First-principles data

## rhombohedral ZnSe (R3m), biaxially strained by +1% in the (0001) plane
PBEsol results
lowest optical phonon at the zone centre (negative if imaginary): 42.89 cm⁻¹

## triclinic W2CuLi2O8 (P-1)
HSE06 results
formation energy: -1.99 eV per atom

## tetragonal ScCa3Se4 (P4/mmm)
r2SCAN results
unscreened plasma energy of free electrons: 2.50 eV
least unscreened plasma energy over polarisations: 1.42 eV
lowest plasmon: 1.20 eV
interband onset: 0.86 eV
width of clear window above plasmon: 2.04 eV
sunlight absorbed by an opaque piece: 76 %

## tetragonal YFrSe4 (P4/nbm)
r2SCAN+rVV10 results
distance to the next valence band: 0.73 eV